DFT results

| compound | space group | functional | remark | result |
|---|---|---|---|---|
| SrPdZn2 | R3m | DFT-r2SCAN | - | unit-cell volume (hexagonal axes, Z = 3) 270.3 Å³; volume per atom 22.53 Å³ |
| Cd3ZnS2Se2 | Pm | Stillinger-Weber (force field) | - | unit-cell volume 199.2 Å³; number of formula units Z 1 |
| Pt2NiCd | C2/m, #12 | MACE-MPA-0 (machine-learned potential) | - | unit-cell volume 123.5 Å³; number of formula units Z 2 |
| Ba2GeS2Se2 | P2_1/m, #11 | DFT-PBEsol | - | unit-cell volume (14 atoms) 395.3 Å³ |
| C49 HfSi2 | - | DFT-r2SCAN | - | unit-cell volume (Z = 4) 194.3 Å³ |
| Li3Ga4SbTe6 | R3 | DFT-r2SCAN | - | unit-cell volume (hexagonal axes, Z = 3) 1247 Å³ |
| Y2GeTe7 | Cmm2, #35 | vdW-DF-cx | - | unit-cell volume 582.4 Å³; number of atoms in the cell 20 |
| Cd2SeTe | R3m, #160 | DFT-r2SCAN | - | unit-cell volume (hexagonal axes) 384.1 Å³; number of formula units Z 3; volume per atom 32.00 Å³ |
| SiO2 | Cc, #9 | non-SCC DFTB (tight binding) | - | unit-cell volume (24 atoms) 343.3 Å³ |
| YIn4O6 | I4/mmm, #139 | DFT-r2SCAN | - | unit-cell volume 370.5 Å³; number of formula units Z 2 |
| rock-salt SnS | - | DFT (LDA) | - | unit-cell volume (8 atoms) 183.7 Å³ |
| BaPdAlIn | R3m, #160 | r²SCAN+SOC | - | unit-cell volume (hexagonal axes, 12 atoms) 326.5 Å³ |
| KAuSb | Cmcm, #63 | DFT-r2SCAN | - | unit-cell volume (24 atoms) 843.6 Å³ |
| VPd6Ga | P4/mmm | DFT-r2SCAN | - | unit-cell volume (Z = 1) 116.7 Å³; volume per atom 14.59 Å³ |
| BeRuS2 | P3m1, #156 | r²SCANh | - | unit-cell volume 58.92 Å³; number of formula units Z 1 |
| Sc3HfZr2P6 | C2/m, #12 | MACE-MPA-0 (machine-learned potential) | - | unit-cell volume 436.9 Å³; number of formula units Z 2 |
| Ba3CaRh8In4 | R-3m, #166 | DFT-r2SCAN | - | unit-cell volume (hexagonal axes) 1211 Å³; number of atoms in the cell 48 |
| Zr5FeZn4 | P4/mmm | DFT-PBEsol | - | unit-cell volume 173.6 Å³; number of formula units Z 1 |
| NiCuTe | P4/nmm, #129 | DFT-r2SCAN | - | unit-cell volume 95.69 Å³; number of atoms in the cell 6 |
| Ta10NbPd | Cmmm, #65 | DFT-r2SCAN | - | unit-cell volume 2166 Å³; number of atoms in the cell 120 |
| Ta3MnIr4 | Cmmm, #65 | PET-OMat-S (machine-learned potential) | - | unit-cell volume 246.7 Å³; number of atoms in the cell 16 |
| LiCrRu2 | Fm-3m, #225 | DFT-PBE | - | unit-cell volume 197.7 Å³; number of formula units Z 4 |
| δ-YH2 | Fm-3m, #225 | DFT-r2SCAN | - | unit-cell volume 140.6 Å³; number of formula units Z 4 |
| InB3N3Sb | Cm, #8 | DFT-HSE06 | doubtful: it relaxed to a cell whose proportions differ from the given one's by over 8% | unit-cell volume 297.5 Å³; number of formula units Z 2 |